Computed values

Within LAK, CoLaSi3 (space group #107) is found to have a volume of the unit cell of 169.9 Å³ and a number of atoms in the cell of 10.

HgCs2Br3Cl (space group #8) was studied in MACE-MPA-0 (machine-learned potential), where its volume of the conventional unit cell equals 580.7 Å³, its number of formula units Z equals 2 and its volume per atom equals 41.48 Å³.

Within SG4, Sn4AgPd15 (space group #123) is found to have a volume of the unit cell (20 atoms) of 311.0 Å³.

Within r²SCAN, Na8O3(O2) (space group P4/mmm) is found to have a unit-cell volume of 185.4 Å³ and a number of atoms in the cell of 13.